First-principles data

lanthanum ruthenium rhodium phosphide La2RuRh3P4 [P-4m2], Ru-99 Mossbauer data
functional: DFT (r2SCAN)
isomer shift against Ru metal (Ru): -0.52 mm/s
quadrupole coupling (Ru): -0.42 mm/s
field gradient Vzz (Ru): -5.39 ×10²¹ V/m²
field gradient's asymmetry (Ru): 0.00

C19H15ClN4O [Cc]
functional: r2SCAN+rVV10 shifted to the HSE06 gap
onset of direct absorption at 1 per μm: 3.58 eV
calculated onset above band gap: 0.00 eV
onset of direct absorption at 10 per μm: 3.68 eV
direct absorption at 589 nm: 0.00 per μm
efficiency of an ideal solar cell 0.5 μm thick by direct absorption: 0.9 %

Sc3SiSe2 [C2/c], (110) surface plane, terminated by a half layer of Sc over Se
functional: DFT (r2SCAN)
tensile surface stress averaged over directions: 0.3 N/m

rubidium aluminum sulfide Rb3AlS3 [C2/m]
functional: r2SCAN+rVV10
electrons per atom (filled shells, Rb 4p): 6.0
band centre from the valence band top (filled shells, Rb 4p): -10.24 eV
electrons per atom (filled shells, Al 3p): 1.7
electrons per atom (filled shells, S 3p): 5.1
band centre from the valence band top (filled shells, S 3p): -1.12 eV

erbium copper tin sulfide Er3CuSnS7 [P6_3], Vac_S center, 6c site at fractional coordinates (0.08, 0.56, 0.25), growth optimized for forming this defect
functional: r2SCAN with HSE06 band edges
remark: further charges may be stable
formation energy with Fermi level at valence band top (charge +2): -0.29 eV
formation energy with Fermi level at valence band top (charge +1): 0.72 eV
formation energy with Fermi level at valence band top (charge 0): 1.19 eV

strontium yttrium zirconium oxide Sr2YZrO6 [P2_1/c]
functional: DFT (r2SCAN)
states at the Fermi level: 0.66 per eV per atom

calcium germanide Ca2Ge [Fm-3m], As_Ge center, under the most favorable growth conditions for the defect
functional: r2SCAN with HSE06 band edges
formation energy with Fermi level in mid gap: -0.51 eV

F as an interstitial at the interface of NiGe(101) on Ge(111), 1.79×10¹⁴ per cm²
functional: DFT (r2SCAN)
remark: another sort of site lies lower; an idealized interface; this method failed its lab check
segregation energy (from the interior of Ge): -1.64 eV
segregation energy (from the interior of NiGe): -2.78 eV
partition energy (inside NiGe less inside Ge): 1.14 eV

ruthenium zinc silicide RuZn2Si [P6_3/mmc]
functional: DFT (r2SCAN)
volume: 15 Å³ per atom

FrPaO3 [Pm-3m]
functional: hybrid DFT (HSE06)
calculated band gap: 4.5 eV

MgCdPbZnSe4 [I-4], -1% uniaxial strain along [110]
functional: DFT (r2SCAN)
lowest optical phonon at the zone centre (negative if imaginary): 40.96 cm⁻¹
mean electronic relative permittivity: 6.284
long-wavelength refractive index (mean over directions): 2.507

gallium chromium vanadium selenide GaCrV3Se8 [R3m], 600 K
functional: DFT (r2SCAN)
frequency below which heat is carried (50%): 40 cm-1
frequency below which heat is carried (90%): 76 cm-1